{"formula": "CrIrSbO6", "sg": "P4_2nm", "xc": "r2SCAN+U", "electron density of states mass [m_e]": 7.3, "effective density of conduction states at 300 K [per cm³]": 5e+20, "distance to the next conduction band of its spin [eV]": 0.00, "distance to the conduction bottom of the other spin [eV]": 1.35, "hole mass [m_e]": 3.4, "hole density of states mass [m_e]": 5.0}
{"formula": "MgCd2Te3", "sg": "Cmc2_1", "xc": "r2SCAN", "bulk modulus [GPa]": 39}
{"formula": "BaHfSb2O8", "sg": "P-3m1", "xc": "DD-r2SCANH", "computed band gap [eV]": 5.64}
{"formula": "Pb2OsO5", "sg": "Immm", "xc": "r2SCAN", "electrons per atom (filled shells, Pb 6s)": 1.7, "band centre from the Fermi level (filled shells, Pb 6s) [eV]": -6.63, "electrons per atom (filled shells, Pb 6p)": 0.9, "band centre from the Fermi level (filled shells, Pb 6p) [eV]": -4.30, "electrons per atom (filled shells, Os 5d)": 5.2, "band centre from the Fermi level (filled shells, Os 5d) [eV]": -4.87}
{"formula": "KNaSnF6", "sg": "P312", "xc": "r2SCAN", "hole mass (along c) [m_e]": 40}
{"formula": "alpha-beryllium bromide", "case": "at 600 kelvin", "xc": "r2SCAN+rVV10", "median free path (heat carriers) [nm]": 4.1, "median speed (heat carriers) [km/s]": 2.6, "median lifetime (heat carriers) [ps]": 2.0}
{"formula": "Zn5Bi", "sg": "P6/mmm", "xc": "r2SCAN", "resistivity times mean free path along worst axis [×10⁻¹⁶ Ω m²]": 11.3}
{"formula": "MgBe2Se3", "sg": "Cmc2_1", "xc": "r2SCAN+rVV10", "shear modulus [GPa]": 35, "Young's modulus [GPa]": 91}